Calculated properties

- Mg4PdSn3 (space group P4/mmm): r²SCAN free-carrier plasma frequency 7.75 eV, r.m.s. Fermi speed 12.2 ×10⁵ m/s, ρ0λ product 10.9 ×10⁻¹⁶ Ω m², lowest free-carrier plasma energy 5.30 eV, highest plasma frequency ωp in any direction 8.73 eV, product of bulk resistivity and mean free path (ρ0λ) along the optimal axis 8.90 ×10⁻¹⁶ Ω m²